DFT results

In2GeSe (I-42d); DFT-r2SCAN; high-frequency dielectric constant ε∞ (r2SCAN): 13.59
CdInAsS (R3m), F on S's site, in the growth that favours it most; r2SCAN+rVV10 with HSE06 band edges (remark: further charges may be stable); defect formation enthalpy with the Fermi energy at midgap: 0.79 eV
intermetallic Ti4VRh3 (I4/mmm); DFT-r2SCAN; plasma frequency: 2.49 eV; √⟨v_F²⟩: 3.18 ×10⁵ m/s; figure of merit ρ0λ: 27.7 ×10⁻¹⁶ Ω m²; ħω_p,min: 1.92 eV; max. plasma freq.: 2.73 eV; resistivity scaling figure of merit ρλ for the best axis: 23.4 ×10⁻¹⁶ Ω m²
Ga3N2O2F11 (C2/c); r2SCAN+rVV10; crystallographic density Dx: 3.75 g/cm3; energy above the lowest-energy combination of other phases: -12 meV per atom; crystal binding energy relative to isolated atoms: 4.04 eV/atom
intermetallic Cu8AgAu (P2/m); r2SCAN+SOC; volume: 12.9 Å3/atom
PdInTaO6 (P42nm), at 600 K; DFT-r2SCAN; heat-carrier mean free path (median): 37 nm; median group velocity of heat-carrying phonons: 3.2 km/s; thermal-conductivity-weighted median phonon lifetime: 11 ps
ternary skutterudite Ge3Ir2S3 (R-3); DFT-r2SCAN; number of 4s electrons per germanium atom in filled states: 1.5; mean energy of the filled germanium 4s states measured from the valence band edge: -8.72 eV; number of 4p electrons per germanium atom in filled states: 2.4; mean energy of the filled germanium 4p states measured from the valence band edge: -4.25 eV; number of 5d electrons per iridium atom in filled states: 7.9; mean energy of the filled iridium 5d states measured from the valence band edge: -3.32 eV
tetragonal Zr3GeO8 (001) on top of orthorhombic ScAlN2 (010) [wurtzite (10-10)]; r2SCAN+rVV10; W_sep: 2.06 J/m^2; shortest distance across the interface: 2.05 Å; interface dipole barrier: 2.06 eV
SbTeSe4 (P2/m), 121Sb Mössbauer spectroscopy; r2SCAN+rVV10; Sb Mössbauer shift δ (w.r.t. InSb): -4.29 mm/s; Sb quadrupole interaction eQV_zz: -0.89 mm/s; electric field gradient Vzz at Sb: 2.02 ×10²¹ V/m²; η of the EFG at Sb: 0.63
barium iridium oxide Ba2Ir3O9 (I23), Ru on the Ir site (Ru_Ir), on 1 of 6 sublattice sites; DFT-r2SCAN; a-axis length: 9.440 Å; average distance from the dopant site to its 6 nearest neighbors: 1.953 Å; change in cell volume per atom: -0.358 %
Ag4O3 (C2/c); DFT-r2SCAN; volume: 16.1 Å3/atom
yttrium neptunium arsenide YNpAs2 (P4/mmm); DFT-r2SCAN; CIE 1976 lightness: 64; CIELAB a*: 0.00; CIELAB b* (+ yellow, − blue): -1; chroma in the CIE L*a*b* colour space: 1
Sc2C (R-3m); DFT-r2SCAN; volume: 17.7 Å3/atom
Y5SiTe5 (C2/m); r2SCAN+rVV10; elastic modulus c44: 24.0 GPa; elastic modulus c55: 44.3 GPa; elastic modulus c66: 24.9 GPa; elastic modulus c15: -16.1 GPa; elastic modulus c25: 0.8 GPa; elastic modulus c35: 12.8 GPa
intermetallic LiTiCoSn (F-43m), lattice fixed to that of LiTiRhSn; DD-r2SCANH; net spin moment: 0.00 Bohr magnetons per atom
titanium sulfide TiS3 (Cmcm), mobile holes (h⁺); r2SCAN + spin-orbit coupling (remark: The undoped crystal's own electrons and holes change the coefficient by 10 μV/K or more up to 10¹⁹ per cm³ at 600 K and up to 10¹⁹ at 900 K, and the second set's often at heavier doping and lower temperature too. Those values hang on the gap, and on giving electrons and holes the same relaxation time. r2SCAN usually makes a gap too narrow. HSE06 gives these bands a gap of 1.00 eV); Seebeck coefficient α for a doping density of 1e+18/cm³ at 300 K: 477 μV/K; Seebeck coefficient α for a doping density of 1e+19/cm³ at 300 K: 283 μV/K; Seebeck coefficient α for a doping density of 1e+20/cm³ at 300 K: 115 μV/K; Seebeck coefficient α for a doping density of 1e+21/cm³ at 300 K: 53 μV/K